Formula & Space group & Method & Result \\
\hline
Cu2BaO3 & Cmmm & r2SCAN meta-GGA & volume of the conventional unit cell 179.2 Å³; number of atoms in the cell 12 \\
ordered Mg0.5Hg0.5S0.25Te0.75 & R3m & MACE-MPA-0 (machine-learned potential) & volume of the conventional unit cell (hexagonal axes) 799.1 Å³; number of atoms in the cell 24; volume per atom 33.30 Å³ \\
PbSrN2 & I-42d & PET-OMat-S+D3(BJ) (machine-learned potential) & volume of the conventional unit cell (Z = 4) 294.2 Å³; volume per atom 18.39 Å³ \\
LaNbO4 & P2/c & r²SCAN+rVV10 & volume of the conventional unit cell (12 atoms) 163.8 Å³ \\
Al2CuRu & Fm-3m & r2SCAN meta-GGA & volume of the conventional unit cell (Z = 4) 209.1 Å³; volume per atom 13.07 Å³ \\
CaPd2P2 & I4/mmm & PET-OMat-S (machine-learned potential) & volume of the conventional unit cell 169.8 Å³; number of atoms in the cell 10; volume per atom 16.98 Å³ \\
GaMnO3 & P-1 & HSE06 hybrid DFT & volume of the conventional unit cell 109.7 Å³; number of atoms in the cell 10 \\
YNi3Si2 & P6/mmm & DFT-LDA & volume of the conventional unit cell (6 atoms) 78.78 Å³; volume per atom 13.13 Å³ \\